Computed values

Within DFT (PBEsol), Zr2GeSiTe2 in P-4m2, tetragonal is found to have a total magnetic moment of 0.00 μB/formula unit.

Within DFT (PBEsol), Fe2Ru9Ag in P4/mmm, tetragonal (remark: another spin order may be lower) is found to have a magnetic moment of 0.90 μB/formula unit.

Sc5Ni2As in I4/mcm, tetragonal was studied in r2SCAN meta-GGA, where its total magnetic moment equals 0.00 μB per formula unit.

Sr23Hf4OsO32 in Cmmm, orthorhombic was studied in r2SCAN meta-GGA, where its total magnetic moment equals 4.00 μB per formula unit.

ZnBe2Pd2S5 in I-4m2, tetragonal was studied in r2SCAN meta-GGA, where its net moment per formula unit equals 0.00 μB.

V3MoSe8 in P-6m2, hexagonal was studied in rVV10 (remark: another spin order may be lower), where its total magnetic moment equals 2.80 μB per formula unit.

Within r2SCAN+rVV10, ZnGaSbTe in R3m is found to have a magnetic moment per formula unit of 0.00 μB.

LaCu3O6 in C2/m was studied in r2SCAN meta-GGA, where its net moment equals 0.00 μB/formula unit.

KW6O14(PO4)2 in Pm, monoclinic was studied in r2SCAN+U, where its M_tot per f.u. equals 0.00 μ_B.

Rb3Na2IrO6 in C2/m, monoclinic was studied in r2SCAN meta-GGA, where its magnetic moment equals 2.00 μB per formula unit.

Within revTPSS, FeAl in P213 is found to have a M_tot per f.u. of 1.85 μ_B.

Within TM, Rb2UBr6 in Fm-3m, cubic is found to have a magnetic moment of 2.00 μB/formula unit.

Within BEEF-vdW, B20 MnSi in P213 is found to have a total spin moment of 1.0 μB per formula unit.

Na3AmBi2 in P-3m1 was studied in r2SCAN+rVV10, where its magnetic moment equals 0.00 μB/formula unit.

LiNi2Si in Fm-3m, cubic was studied in r2SCAN meta-GGA, where its total spin moment equals 0.00 μB/formula unit.

Be2(BO3)F in R32, rhombohedral was studied in r2SCAN meta-GGA, where its magnetic moment per formula unit equals 0.00 μB.